Calculations on amorphous In78Zn13Sn9 oxide with r2SCAN+rVV10 (remark: a learned potential made the glass) yield a S_vib(300 K) of 2.68 k_B per atom and a vibrational zero-point energy of 60.1 meV per atom.
With r2SCAN+rVV10, we obtain for amorphous Si0.51B0.25Zn0.24O1.64 (remark: a learned potential made the glass; the cells have voids) a S_vib(300 K) of 1.95 k_B per atom and a vibrational zero-point energy of 102 meV per atom.
With r2SCAN+rVV10, we obtain for amorphous Ta0.5Ti0.24La0.15Nb0.11O2.23 (remark: a learned potential made the glass) a S_vib(300 K) of 2.45 k_B per atom and a vibrational zero-point energy of 70.0 meV per atom.
Calculations on amorphous Fe0.72B0.16Hf0.12 with DFT (r2SCAN) (remark: a learned potential made the glass) yield a S_vib(300 K) of 3.32 k_B per atom and a vibrational zero-point energy of 44.0 meV per atom.
With r2SCAN+rVV10, we obtain for amorphous S0.5Ge0.35Sb0.15 (remark: a learned potential made the glass) a S_vib(300 K) of 4.14 k_B per atom and a vibrational zero-point energy of 35.1 meV per atom.
With r2SCAN+rVV10, we obtain for amorphous silicon aluminum oxynitride (Si0.51Al0.49O1.457N0.199) (remark: a learned potential made the glass) a S_vib(300 K) of 1.60 k_B per atom and a vibrational zero-point energy of 99.1 meV per atom.
Calculations on amorphous Li2O-GeO2 (molar ratio 5:95) with r2SCAN+rVV10 (remark: a learned potential made the glass; the cells have voids) yield a S_vib(300 K) of 2.32 k_B per atom and a vibrational zero-point energy of 78.5 meV per atom.
Calculations on amorphous Sc0.46Al0.33La0.21Ox with r2SCAN+rVV10 (remark: a learned potential made the glass) yield a S_vib(300 K) of 2.16 k_B per atom and a vibrational zero-point energy of 72.2 meV per atom.
Calculations on amorphous Sn0.52Ga0.31W0.17O2.02 with r2SCAN+rVV10 (remark: a learned potential made the glass) yield a S_vib(300 K) of 2.33 k_B per atom and a vibrational zero-point energy of 71.5 meV per atom.
Calculations on amorphous Ti0.51Te0.49Ox with r2SCAN+rVV10 (remark: a learned potential made the glass) yield a S_vib(300 K) of 2.48 k_B per atom and a vibrational zero-point energy of 68.4 meV per atom.
Calculations on amorphous Co70B15Fe10Zr5 with DFT (r2SCAN) (remark: a learned potential made the glass) yield a S_vib(300 K) of 3.24 k_B per atom and a vibrational zero-point energy of 44.6 meV per atom.
With r2SCAN+rVV10, we obtain for amorphous Hf0.67Si0.14Ba0.13Al0.06O1.84 (remark: a learned potential made the glass) a S_vib(300 K) of 2.45 k_B per atom and a vibrational zero-point energy of 71.4 meV per atom.